KPdPu2S4 (Cmcm) by r2SCAN -> unit cell volume (Z = 4) 767.0 Å³
orthorhombic Al₄GaN₅ (Imm2) by PET-OMAD-S (machine-learned potential) -> unit cell volume 213.4 Å³, number of formula units Z 2, volume per atom 10.67 Å³
KLiMnCl6 (P312) by MACE-MPA-0 (machine-learned potential) -> unit cell volume (9 atoms) 254.1 Å³
orthorhombic GaB₃As₄ (Pmm2) by SevenNet-0 (machine-learned potential) -> unit cell volume 126.8 Å³, number of formula units Z 1
rock-salt ZrN by PBEsol -> unit cell volume 94.49 Å³, number of formula units Z 4
Ti4AlGeN2 (P-6m2) by r2SCAN+D3(BJ)-ATM -> unit cell volume 102.1 Å³, number of formula units Z 1, volume per atom 12.76 Å³
trigonal Ti₂HfTe₆ (P3̄1c) by BEEF-vdW -> unit cell volume (18 atoms) 532.5 Å³
tetragonal BSi₂P (I4̄2d) by PET-MAD-S 1.6+D3(BJ) (machine-learned potential) -> unit cell volume 239.0 Å³, number of atoms in the cell 16